Values from experiment

[experimental] CeMg (Pm-3m, CsCl type, low-temperature value, magnetically ordered state): Sommerfeld coefficient = 40 mJ/(mol K²)
[experimental] MoB: Sommerfeld coefficient = 2.32 mJ/(mol K²)
[experimental] Np: Sommerfeld coefficient = 12.4 mJ/(mol K²)
[experimental] NdOs4As12 (Im-3, filled skutterudite): Sommerfeld coefficient = 258 mJ/(mol K²)
[experimental] Pt (fcc): Sommerfeld coefficient = 6.69 mJ/(mol K²)
[experimental] CePtSi: Sommerfeld coefficient = 801 mJ/(mol K²)
[experimental] CePd5Al2 (I4/mmm, ZrNi2Al5 type): Sommerfeld coefficient = 56 mJ/(mol K²)
[experimental] Ga (orthorhombic): Sommerfeld coefficient = 0.6 mJ/(mol K²)